First-principles data

Q: What does r2SCAN give for PbMg₂CaBa₂Sb₃ (space group #164)?
A: The net magnetization is 0.00 μ_B/atom.

Task: estimate the HSE06 result for InMg₂SbO₆ (space group #146).
Answer: net magnetization 0.00 μ_B/atom

Q: What does r2SCAN+U+rVV10 give for CuBa₂O₂I (space group #11)?
A: The net magnetization is 0.00 μ_B/atom.

Q: What does LDA give for MnCr₃Se₈ (space group #166) (-4.5% biaxial strain in the (0001) plane)?
A: The net magnetization is 0.72 μ_B/atom.

Q: What does HSE06 give for PuPd2 (space group Fd-3m)?
A: The net magnetization is 1.99 μ_B/atom.

Task: estimate the LDA result for rocksalt TmAs(110) (6.1 Å film).
Answer: net magnetization 0.74 μ_B/atom

Task: estimate the r2SCAN+U result for A-site-ordered perovskite Mn₄Cu₃EuO₁₂.
Answer: net magnetization 0.18 μ_B/atom

Task: estimate the TASK result for InGeCrF6 (space group P3) (-1.5% uniaxial strain along [11-20]).
Answer: net magnetization 0.33 μ_B/atom

Task: estimate the r2SCAN result for Ta₄Yb₂C₅ (space group #164).
Answer: net magnetization 0.00 μ_B/atom

Q: What does r2SCAN give for IrLaSr₂O₆ (space group #148)?
A: The net magnetization is 0.20 μ_B/atom.

Q: What does r2SCAN give for Eu₂Si (space group #62)?
A: The net magnetization is 4.67 μ_B/atom.

Q: What does r2SCAN+rVV10 give for Sc₂GeS₅ (space group #15)?
A: The net magnetization is 0.00 μ_B/atom.

Task: estimate the r2SCAN result for LuAg₂NaF₈ (space group #97).
Answer: net magnetization 0.00 μ_B/atom

Q: What does r2SCAN give for Rh₂Ti (space group #62)?
A: The net magnetization is 0.00 μ_B/atom.

Task: estimate the r2SCAN result for Mn₂₁Ta₂C₆ (space group #42).
Answer: net magnetization 0.97 μ_B/atom

Task: estimate the r2SCAN result for ordered W₀.₅Mo₀.₅Si₂ (space group #123).
Answer: net magnetization 0.00 μ_B/atom

Q: What does HSE06 give for OsLuSr₂O₆ (space group #14)?
A: The net magnetization is 0.00 μ_B/atom.

Task: estimate the PBEsol result for NiSr₂O₃Br (space group #129) (on the lattice of Sr2NiO3Cl).
Answer: net magnetization 0.13 μ_B/atom

Task: estimate the HSE06 result for Gd2B3C2 (space group Cmmm).
Answer: net magnetization 2.06 μ_B/atom

Q: What does PBEsol give for the (100) surface of TiCo2Al (space group Imm2) (4.6 Å film)?
A: The net magnetization is 0.28 μ_B/atom.

Task: estimate the r2SCAN result for Zr3Sn2C2 (space group R-3m).
Answer: net magnetization 0.00 μ_B/atom

Task: estimate the r2SCAN result for Hf4TiSn3O16 (space group Immm).
Answer: net magnetization 0.00 μ_B/atom

Task: estimate the r2SCAN+U result for Ag3PuBr2F6 (space group C2/m).
Answer: net magnetization 0.25 μ_B/atom

Q: What does HSE06 give for Y2Mo2O7 (space group Fd-3m) (at 5 GPa)?
A: The net magnetization is 0.36 μ_B/atom.

Q: What does r2SCAN+U give for Bi4CoFe3O12 (space group P1)?
A: The net magnetization is 0.00 μ_B/atom.

Q: What does r2SCAN give for hexagonal Pd₂Si?
A: The net magnetization is 0.00 μ_B/atom.

Task: estimate the r2SCAN+rVV10 result for Er₄O₄S₃ (space group #38) (remark: 4f moments left out).
Answer: net magnetization 0.00 μ_B/atom

Task: estimate the HSEsol result for TiLiSi₂O₆ pyroxene.
Answer: net magnetization 0.10 μ_B/atom

Q: What does r2SCAN give for stronadelphite (Sr₅P₃O₁₂F)?
A: The net magnetization is 0.00 μ_B/atom.

Q: What does PBEsol give for AgRh₆Cr (space group #123)?
A: The net magnetization is 0.06 μ_B/atom.

Task: estimate the r2SCAN result for Y4ZnSn3 (space group Pmm2).
Answer: net magnetization 0.05 μ_B/atom

Q: What does PBEsol give for Pu₅Si₃ (space group #140)?
A: The net magnetization is 3.44 μ_B/atom.